First-principles data

Compound & Space group & System & Theory & Cleavage energy [meV/Å²] & Filled surface states above valence top [eV] & Tensile surface stress averaged over directions [N/m] \\
\hline
triclinic C4H6CdClN3O3S & P-1 & (1 0 -1) surface plane, outermost layer O (out of OH), subsurface H (out of HS), S (out of HS), CO2H, H (out of OH) and C & r2SCAN+rVV10 & 38.7 & 0.41 & 0.1 \\